## BiCl6Cu2K (R-3)
r²SCAN+rVV10 results
cell volume V (hexagonal axes, 30 atoms): 823.2 Å³

## ClSbSe (P63mc)
PET-MAD-S 1.6+D3(BJ) (machine-learned potential) results
cell volume V: 166.1 Å³
number of atoms in the cell: 6